DFT results

According to r2SCAN with HSE06 band edges, the point defect V(Na) in Suzuki-type Na6CdCl8 (remark: further charges may be stable) has a number of unpaired electrons in the 0 charge state of 1 and a number of unpaired electrons in the -1 charge state of 0.00. At the r2SCAN+rVV10 with HSE06 band edges level, the point defect Cd(Se) in MgCdSe2 (R3m, #160) (at (0, 0, 0.88), Wyckoff 3a) shows a number of unpaired electrons in the +2 charge state of 0.00, a number of unpaired electrons in the +1 charge state of 1 and a number of unpaired electrons in the 0 charge state of 0.00.